NbPt3 (P21/m)
functional: PBEsol
cell volume (16 atoms): 245.8 Å³
volume per atom: 15.36 Å³

TaNb5P6 (Imm2, No. 44)
functional: PBE
volume of the unit cell (24 atoms): 383.0 Å³

Ta3NbRu2 (C2/m, No. 12)
functional: r2SCAN
cell volume V: 395.9 Å³
number of formula units Z: 4

NiCu2Al3 (P-3m1, No. 164)
functional: EAM (force field)
volume of the conventional unit cell (6 atoms): 82.71 Å³

ZrMoCN (P3m1, No. 156)
functional: SevenNet-l3i5 (machine-learned potential)
unit cell volume (Z = 1): 47.45 Å³

Fr2LiPd3F12 (R-3m)
functional: r2SCAN
unit cell volume (hexagonal axes): 891.0 Å³
number of atoms in the cell: 54

Fe2MnPt (Fm-3m, No. 225)
functional: rVV10
unit cell volume: 215.6 Å³
number of formula units Z: 4

Mg3RuO4 (I-43m, No. 217)
functional: r2SCAN
unit-cell volume: 609.9 Å³
number of atoms in the cell: 64

Ag3Sn2Sb (P4/mmm, No. 123)
functional: PBEsol
cell volume V: 127.2 Å³
number of formula units Z: 1
volume per atom: 21.20 Å³

Fe6GaIn (P4/mmm, No. 123)
functional: PBEsol
unit-cell volume: 99.41 Å³
number of formula units Z: 1

ScIr2Zn (P4/mmm, No. 123)
functional: r2SCAN
volume of the unit cell (4 atoms): 60.04 Å³

zinc-blende BP (F-43m, No. 216)
functional: PET-OMat-S (machine-learned potential)
unit cell volume (8 atoms): 93.88 Å³

Zr2Ag3Ge (Pmm2, No. 25)
functional: N12
cell volume: 108.6 Å³
number of atoms in the cell: 6

Cu7Ag (Fm-3m)
functional: PBEsol
unit-cell volume: 387.0 Å³
number of atoms in the cell: 32
volume per atom: 12.09 Å³

Hg3S2Se (P31m, No. 157)
functional: PBEsol
unit cell volume: 317.8 Å³
number of formula units Z: 2
volume per atom: 26.48 Å³

hexagonal LaCl3
functional: PBEsol
unit cell volume: 206.1 Å³
number of formula units Z: 2

YTaN (P4/nmm, No. 129)
functional: r2SCAN
unit cell volume: 1236 Å³
number of formula units Z: 26

cubic double perovskite Sr2CrReO6
functional: r²SCAN+U
conventional cell volume (40 atoms): 478.0 Å³

CsCl-type ScRh
functional: r²SCAN+rVV10
volume of the unit cell (Z = 1): 32.74 Å³
volume per atom: 16.37 Å³

PdNiSn2 (Pmn2_1, No. 31)
functional: PET-OMat-S (machine-learned potential)
volume of the conventional unit cell (8 atoms): 147.9 Å³
volume per atom: 18.49 Å³

PtB (C2/m, No. 12)
functional: LDA
unit cell volume (Z = 4): 90.19 Å³
volume per atom: 11.27 Å³

YZrNb2Ge2 (P4mm)
functional: BEEF-vdW
cell volume V: 120.2 Å³
number of formula units Z: 1
volume per atom: 20.03 Å³

Hf3N2O3 (Cmcm, No. 63)
functional: PET-OMAD-S (machine-learned potential)
cell volume V: 438.9 Å³
number of formula units Z: 4

CsAc2CuS4 (Cmcm, No. 63)
functional: r²SCAN+rVV10
unit cell volume (Z = 4): 927.7 Å³